formula	space group	case	lab value	method	remark	energy of formation [eV per atom]
Fe2VAl	Fm-3m	-	-	DFT (r2SCAN)	-	-0.3
CsLiSnBr6	P312	-	-	r2SCAN+rVV10	-	-1.3
Co2AlSi	P4/mmm	-	-	optB88-vdW	-	-0.5
Bi4Te3	R-3m	-	-	r2SCAN+D3(BJ)	-	-0.2
Cs8Hf2Zr2Ti11GeO35Te	P1	-	-	DFT (r2SCAN)	-	-3.0
MgY2S3	P-3m1	-	-	SevenNet-l3i5 (machine-learned potential)	-	-1.7
SnAsTe3	P21/m	-	-	r2SCAN+rVV10	-	-0.1
PtGeF6	Fm-3m	-	-	DFT (r2SCAN)	-	-1.9
Ge3Sn	C2/m	-	-	DFT (LDA)	-	0.0
SnPtO4	I41md	-	-	DFT (r2SCAN)	-	-1.3
Cd2HgZnS4	Pmm2	-	-	optB88-vdW	doubtful: it includes the strain energy of another functional's geometry	-0.6
MgVRh4Ga2	P4/mmm	-	-	DFT (r2SCAN)	-	-0.7
FeCoPt2	P4/mmm	-	-	DFT (r2SCAN)	-	-0.3
Sc2Mg3Pt4	C2/m	-	-	DFT (r2SCAN)	-	-1.0
TiTaB2	Amm2	-	-	DFT (r2SCAN)	-	-0.9
MgPb4S3Se2	I4/mmm	-	-	r2SCAN+rVV10+SOC	doubtful: it includes the strain energy of another functional's geometry	-0.7
Ti2AgN	R-3m	-	-	DFT (r2SCAN)	-	-1.0
HfNbSi	Ima2	-	-	hybrid DFT (HSE06)	doubtful: it includes the strain energy of another functional's geometry	-0.8
MnIr2	C2/m	-	-	DFT (PBEsol)	not the ground state; doubtful	-0.1
Mn3O4	I41/amd	-	formation enthalpy -1386.6 kJ/mol (298 K)	HSEsol	-	-2.1
TaZnGaAl	I-4m2	-	-	DFT (r2SCAN)	-	-0.2
A15 V3Ir	-	-	-	DFT (PBEsol)	-	-0.5
InZr6N4	Cmcm	-	-	DFT (r2SCAN)	-	-1.5
Nb14WRh	Cmmm	-	-	DFT (r2SCAN)	-	-0.1
CaCO3	Imm2	-	CaCO3 (calcite, R-3c): formation enthalpy -1206.9 kJ/mol	hybrid DFT (HSE06)	-	-2.3
herzenbergite (SnS)	-	-	formation enthalpy -0.518 eV/atom (298 K)	B3LYP	-	-0.5
Sm5Pt2Te2	Cmcm	-	-	DFT (r2SCAN)	-	-1.3
anglesite (PbSO4)	Pnma	on the r2SCAN structure	formation enthalpy -918.4 kJ/mol (BaSO4 type, 298 K)	RPA	-	-1.6
Hf4CrN4	I4/m	-	-	DFT (PBEsol)	-	-1.5
Li4Pd3	I4/mmm	-	-	DFT (r2SCAN)	-	-0.4
TaVSi4	P2	-	-	DFT (r2SCAN)	-	-0.4
Nb2(PO4)3	Pbcn	-	-	DFT (r2SCAN)	-	-2.6